Simulation summary

According to r2SCAN+U+rVV10, RbCaMnCl6 (C2) has a magnetisation of 0.17 T.